(11-20)-oriented Ge3La4S12 surface (#161), terminated by S (out of LaS2) over LaS (out of LaS2) and GeS, from the bulk band edges / r2SCAN / surface IP: 6.4 eV